When CrTa₂O₅N (space group Pmn2₁) is calculated with r²SCAN+U and HSE06, the maximum e_33 over all directions is 1.59 C/m2, the largest longitudinal piezoelectric charge coefficient is 5.7 pC/N, the largest shear piezoelectric modulus d is 13.1 pC/N, the absolute value of the hydrostatic piezoelectric modulus d_h is 2.4 pC/N, the maximum g_33 over all directions is 16.4 mV m/N and the max. thickness-mode k² is 1.8 %.